DFT results

formula & space group & system & theory & remark & result \\
\hline
sinoite (Si₂N₂O) & - & P_Si–P_Si center & HSE06 & - & metastable transition level above valence band (+2/+1) 4.03 eV; metastable transition level below conduction band (+2/+1) 2.57 eV; metastable transition level above valence band (+1/0) 2.59 eV; metastable transition level below conduction band (+1/0) 4.02 eV; metastable transition level above valence band (0/-1) 5.79 eV; metastable transition level below conduction band (0/-1) 0.81 eV \\
HfO₂ & No. 29 & W_Hf defect & HSE06 & some electrons of W_Hf(-4) may be the host's own & metastable transition level above valence band (-4/-5) 5.84 eV; metastable transition level below conduction band (-4/-5) 0.24 eV \\
C-type Sc₂O₃ & - & V_O–V_Sc center & HSE06 & - & metastable transition level above valence band (+1/0) 1.21 eV; metastable transition level below conduction band (+1/0) 4.49 eV; metastable transition level above valence band (0/-1) 1.35 eV; metastable transition level below conduction band (0/-1) 4.35 eV \\
zinc-blende GaAs & - & N_As–O_As center & r2SCAN & - & metastable transition level above valence band (+1/0) 0.64 eV \\
α-Al₂O₃ & No. 167 & La_Al–V_Al center & r2SCAN & La_Al–v_Al(+2) can rearrange into a lower defect; the host may rearrange around La_Al–v_Al(+2); La_Al–v_Al can rearrange into a lower defect & metastable transition level above valence band (+2/+1) 0.32 eV \\
HfZrO4 & Pc & La on Zr's site next to Y on Zr's site, an ordered alloy & HSE06 & - & metastable transition level above valence band (0/-1) 1.20 eV; metastable transition level below conduction band (0/-1) 4.38 eV; metastable transition level above valence band (-1/-2) 0.93 eV; metastable transition level below conduction band (-1/-2) 4.65 eV \\
InGaZnO₄ & No. 10 & N_O–Sn_Ga center, ordered mixed crystal & HSE06 & the host may rearrange around N_O–Sn_Ga(+3) & metastable transition level above valence band (+3/+2) 0.57 eV; metastable transition level below conduction band (+3/+2) 2.42 eV \\
wurtzite AlN & P63mc & Ge on Al's site next to interstitial H & HSE06 & - & metastable transition level above valence band (+2/+1) 3.59 eV; metastable transition level below conduction band (+2/+1) 2.01 eV; metastable transition level above valence band (+1/0) 1.80 eV; metastable transition level below conduction band (+1/0) 3.80 eV; metastable transition level above valence band (0/-1) 5.54 eV; metastable transition level below conduction band (0/-1) 0.06 eV \\
monoclinic ZrO₂ & - & Ba_Zr defect & HSE06 & the host may rearrange around Ba_Zr(0) & metastable transition level above valence band (0/-1) 1.73 eV; metastable transition level below conduction band (0/-1) 3.48 eV \\
A-La₂O₃ & - & Y_La–Oᵢ center & HSE06 & - & metastable transition level above valence band (+2/+1) 1.58 eV; metastable transition level below conduction band (+2/+1) 3.72 eV; metastable transition level above valence band (+1/0) 0.61 eV; metastable transition level below conduction band (+1/0) 4.69 eV; metastable transition level above valence band (0/-1) 2.99 eV; metastable transition level below conduction band (0/-1) 2.32 eV \\
β-Ga₂O₃ & No. 12 & N_O–Gaᵢ center & r2SCAN & N_O–Ga_i(+4) may not be converged & metastable transition level above valence band (+4/+3) -0.14 eV \\
Si-I & - & Bi_Si–Clᵢ center & HSE06 & Bi_Si–Cl_i(+2) is lower with its parts further apart & metastable transition level above valence band (+2/+1) 0.70 eV; metastable transition level below conduction band (+2/+1) 0.45 eV \\
cubic ZnS & - & V_S–V_Zn center & r2SCAN & - & metastable transition level above valence band (+1/0) 0.01 eV; metastable transition level above valence band (0/-1) 2.35 eV; metastable transition level above valence band (-1/-2) 1.34 eV \\
C & Fd-3m & Al on C's site next to P on C's site & HSE06 & - & metastable transition level above valence band (-1/-2) 4.44 eV; metastable transition level below conduction band (-1/-2) 0.86 eV \\
HfSiO₄ & No. 141 & V_O–V_O center & r2SCAN & - & metastable transition level above valence band (+4/+3) 3.44 eV; metastable transition level above valence band (+3/+2) 1.35 eV; metastable transition level above valence band (0/-1) 5.28 eV; metastable transition level above valence band (-1/-2) 5.23 eV \\
rock-salt MgO & - & N_O defect & HSE06 & - & metastable transition level above valence band (+3/+2) 0.45 eV; metastable transition level below conduction band (+3/+2) 6.09 eV; metastable transition level above valence band (+2/+1) 0.12 eV; metastable transition level below conduction band (+2/+1) 6.42 eV \\
bixbyite In2O3 & Ia-3 & Ge on In's site next to N on O's site & HSE06 & the host may rearrange around Ge_In–N_O(+5); Ge_In–N_O(+5) may not be converged & metastable transition level above valence band (+5/+4) 0.70 eV; metastable transition level below conduction band (+5/+4) 1.90 eV \\
β-Si3N4 & P63/m & P on Si's site & PBE0 & some electrons of P_Si(-3) may be the host's own & metastable transition level above valence band (-2/-3) 5.08 eV \\